{"compound": "BaPdSnSi₂", "space_group": "I4mm", "method": "HSE06", "unit-cell volume (10 atoms) [Å³]": 222.8}
{"compound": "Cs2HfSe2S", "space_group": "C2221", "method": "r2SCAN+rVV10", "unit-cell volume (Z = 4) [Å³]": 841.7, "volume per atom [Å³]": 35.07}
{"compound": "HfRhBi", "space_group": "F4̄3m", "method": "LDA", "cell volume [Å³]": 247.7, "number of atoms in the cell": 12}
{"compound": "Fe3Sn", "space_group": "P63/mmc", "method": "OFR2", "unit cell volume (Z = 2) [Å³]": 108.8}
{"compound": "LiFe₃Co₂O₈", "space_group": "R3m", "method": "PBE+U", "unit cell volume (hexagonal axes, Z = 3) [Å³]": 438.1, "volume per atom [Å³]": 10.43}
{"compound": "Ti₄Ru", "space_group": "I4/m", "method": "r²SCAN", "volume of the unit cell (Z = 2) [Å³]": 160.5, "volume per atom [Å³]": 16.05}
{"compound": "ordered Mo₀.₅W₀.₅Pt₅", "space_group": "C2/m", "method": "EAM (force field)", "volume of the conventional unit cell [Å³]": 369.0, "number of atoms in the cell": 24}
{"compound": "radium azide", "space_group": "C2/m", "method": "r²SCAN", "cell volume V [Å³]": 509.6, "number of formula units Z": 4}
{"compound": "Sn₂C", "space_group": "Imma", "method": "PET-OMAD-S (machine-learned potential)", "volume of the unit cell [Å³]": 243.6, "number of formula units Z": 4}
{"compound": "Ta₂BCl₂", "space_group": "P3̄m1", "method": "r²SCAN", "unit-cell volume [Å³]": 89.25, "number of atoms in the cell": 5}
{"compound": "Na₂MgZnSb₂", "space_group": "Ibam", "method": "r2SCAN+rVV10", "volume of the unit cell [Å³]": 609.6, "number of formula units Z": 4}
{"compound": "BaSr₂O₃", "space_group": "Immm", "method": "HSE06", "unit-cell volume (Z = 2) [Å³]": 234.1}